r2SCAN+rVV10 gives t-HfO₂(001) (distorted by relaxation)/rock-salt NbN(100) (remark: this method missed its lab check) an electronic permittivity of the film along the normal of 4.62.